DFT results

Zr-Co-Rh-Ga compound ZrCoRhGa [F-43m] / r2SCAN / energy above hull: 10 meV/atom / cohesive energy: 5.35 eV/atom / states at Fermi level: 0.30 per eV per atom / unenhanced Sommerfeld coefficient: 2.80 mJ/(mol K²) / density: 9.01 g/cm³
Ag-In compound AgIn4 [I4/m] / r2SCAN / energy above hull: 80 meV/atom / cohesive energy: 2.45 eV/atom / states at Fermi level: 0.42 per eV per atom / unenhanced Sommerfeld coefficient: 5.00 mJ/(mol K²) / density: 7.90 g/cm³
Fe-Pd-Pt-Cu compound FePdPtCu [I-4m2] / r2SCAN / energy above hull: 0.0 meV/atom / cohesive energy: 4.84 eV/atom / states at Fermi level: 0.40 per eV per atom / unenhanced Sommerfeld coefficient: 3.72 mJ/(mol K²) / density: 12.86 g/cm³ / formation energy with spin-orbit coupling: -0.248 eV/atom
Nb-Cr-Al compound NbCrAl [Amm2] / r2SCAN / energy above hull: 110 meV/atom / cohesive energy: 4.66 eV/atom / states at Fermi level: 0.46 per eV per atom / unenhanced Sommerfeld coefficient: 3.27 mJ/(mol K²) / density: 6.25 g/cm³
barium palladium scandium oxide Ba8Pd4Sc3O18 [Pm-3m] / r2SCAN / energy above hull: 11 meV/atom / cohesive energy: 5.43 eV/atom / states at Fermi level: 0.31 per eV per atom / unenhanced Sommerfeld coefficient: 24.1 mJ/(mol K²) / density: 5.92 g/cm³
YSc2PtGa3Ge2 [Amm2] / r2SCAN / energy above hull: 11 meV/atom / cohesive energy: 4.65 eV/atom / states at Fermi level: 0.43 per eV per atom / unenhanced Sommerfeld coefficient: 9.09 mJ/(mol K²) / density: 7.35 g/cm³ / formation energy with spin-orbit coupling: -0.854 eV/atom
Pd-Al compound Pd13Al2 [P-1] / r2SCAN / energy above hull: 19 meV/atom / cohesive energy: 4.38 eV/atom / states at Fermi level: 1.06 per eV per atom / unenhanced Sommerfeld coefficient: 37.4 mJ/(mol K²) / density: 10.82 g/cm³
DyRh4B4 [P42/nmc] / r2SCAN / energy above hull: 16 meV/atom / states at Fermi level: 0.47 per eV per atom / unenhanced Sommerfeld coefficient: 9.99 mJ/(mol K²) / density: 9.84 g/cm³
cerium palladium copper germanide CePdCuGe2 [I-4m2] / r2SCAN / energy above hull: 4 meV/atom / cohesive energy: 4.65 eV/atom / states at Fermi level: 0.52 per eV per atom / unenhanced Sommerfeld coefficient: 6.20 mJ/(mol K²) / density: 8.22 g/cm³
Ni-Cu-Zn compound Ni5CuZn4 [P4/mmm] / r2SCAN / energy above hull: 20 meV/atom / cohesive energy: 3.49 eV/atom / states at Fermi level: 0.44 per eV per atom / unenhanced Sommerfeld coefficient: 10.4 mJ/(mol K²) / density: 8.99 g/cm³
Pt-Au-Ga compound Pt9AuGa2 [P4/mmm] / r2SCAN / energy above hull: 49 meV/atom / cohesive energy: 5.29 eV/atom / states at Fermi level: 0.96 per eV per atom / unenhanced Sommerfeld coefficient: 27.1 mJ/(mol K²) / density: 19.01 g/cm³ / formation energy with spin-orbit coupling: -0.249 eV/atom
Ni-Pd-Sn compound NiPd2Sn6 [P21/c] / r2SCAN / energy above hull: 88 meV/atom / cohesive energy: 3.79 eV/atom / states at Fermi level: 0.37 per eV per atom / unenhanced Sommerfeld coefficient: 7.74 mJ/(mol K²) / density: 8.53 g/cm³ / formation energy with spin-orbit coupling: -0.179 eV/atom